DFT results

AlCl2I (C2/m)
functional: HSE06+D3
remark: doubtful: it relaxed to a cell whose proportions differ from the given one's by over 8%; without LO-TO splitting
top zone-centre optical mode: 554 1/cm

Rb2Sc2PaS6 (C2/m)
functional: r²SCAN+rVV10
elastic tensor component C44: 19.0 GPa
elastic tensor component C55: 17.0 GPa
elastic tensor component C66: 31.7 GPa
elastic tensor component C15: -6.4 GPa
elastic tensor component C25: 8.3 GPa
elastic tensor component C35: 0.8 GPa

ScVSbO6 (C2/c)
functional: r²SCAN+U
mean on-site force constant Φii of Sc: 177 N/m
mean on-site force constant Φii of V: 378 N/m
mean on-site force constant Φii of Sb: 577 N/m
mean on-site force constant Φii of O: 222 N/m

Sr2Mg4InGe3 (P-4m2)
functional: DFT-r2SCAN
bare intraband plasma frequency ħω_p: 3.99 eV
smallest principal value of unscreened ħω_p: 0.76 eV
position of the lowest plasmon resonance: 12.22 eV
total solar absorptance of an opaque surface: 50 %
visible light transmittance of a 10 nm film: 28 %
hyperbolic bandwidth: 0.54 eV

SrNiAgGe2 (I-4m2)
functional: DFT-r2SCAN
optical absorption per unit volume of a small spherical particle in water between 400 and 700 nm: 18 μm²/μm³
optical absorption per unit volume of a small spherical particle in water between 700 and 1350 nm: 11 μm²/μm³

wurtzite indium monoantimonide, Zr incorporated on the In sublattice (Zr_{In}), optimal growth conditions for forming the defect
functional: r²SCAN+rVV10 with HSE06 band edges
formation energy in the +1 charge state with the Fermi level at the valence band maximum: 1.61 eV
formation energy in the 0 charge state with the Fermi level at the valence band maximum: 1.97 eV

Nb4GaC2 (P63/mmc)
functional: DFT-r2SCAN
magnetic moment per atom: 0.0 μB per atom

leiteite (zinc metaarsenite), H interstitial (H_{i}), optimal growth conditions for forming the defect
functional: r²SCAN+rVV10 with HSE06 band edges
remark: further charges may be stable
formation energy in the +1 charge state with the Fermi level at the valence band maximum: -1.42 eV
formation energy in the 0 charge state with the Fermi level at the valence band maximum: 1.98 eV
formation energy in the -1 charge state with the Fermi level at the valence band maximum: 5.25 eV

Ti4NbRu3 (Pmmm)
functional: DFT-r2SCAN
electric field gradient (EFG) Vzz at niobium nuclei: -3.22 ×10²¹ V/m²
asymmetry parameter η of the Nb EFG tensor: 0.10
Nb quadrupolar coupling constant CQ (absolute value): 24.9 MHz
highest Nb NQR frequency: 4.14 MHz

amorphous Sc2O3, Al interstitial (Al_{i}), average over sites
functional: DFT-r2SCAN
remark: the same calculation in HSE06 failed its lab check; a learned potential made the glass
ε(+3/+2) − Ev: 3.76 eV
ε(+2/+1) − Ev: 3.27 eV
ε(+3/+1) − Ev: 3.52 eV

FeCo5Ni12 (Cmmm)
functional: DFT-r2SCAN
mean atoms-in-molecules (AIM) charge on Fe: 0.45 e
mean atoms-in-molecules (AIM) charge on Co: 0.14 e
mean atoms-in-molecules (AIM) charge on Ni: -0.10 e

Tl2PbPuS4 (P2/m)
functional: r²SCAN+rVV10
splitting between the top valence band and the next same-spin band: 0.62 eV

CoNiSb4 (P2/m)
functional: DFT-r2SCAN
electric field gradient (EFG) Vzz at cobalt nuclei: -1.38 ×10²¹ V/m²
asymmetry parameter η of the Co EFG tensor: 0.27
Co quadrupolar coupling constant CQ (absolute value): 14.0 MHz
highest Co NQR frequency: 2.97 MHz
electric field gradient (EFG) Vzz at nickel nuclei: -1.95 ×10²¹ V/m²
asymmetry parameter η of the Ni EFG tensor: 0.06

SrBiFeTiO6 (R3)
functional: r²SCAN+U
band-gap shift per unit pressure: -5.1 meV/GPa
calculated ∂Eg/∂(ln V): 0.61 eV
calculated logarithmic volume derivative of the minimum direct bandgap: 0.22 eV
log-log slope of magnetic moment versus volume: 0.05
bulk modulus: 118 GPa

K2ReH9 (P-62m), holes
functional: r²SCAN + SOC
remark: The holes are so heavy that they may hop rather than move in bands, which the calculation assumes
thermoelectric power (TEP) at 900 K with doping of 1e+18 per cubic centimetre: 808 uV/K
thermoelectric power (TEP) at 900 K with doping of 1e+19 per cubic centimetre: 610 uV/K
thermoelectric power (TEP) at 900 K with doping of 1e+20 per cubic centimetre: 412 uV/K
thermoelectric power (TEP) at 900 K with doping of 1e+21 per cubic centimetre: 213 uV/K

Bi2MgO4 (C2/m)
functional: DFT-r2SCAN
non-SOC r2SCAN band gap: 2.57 eV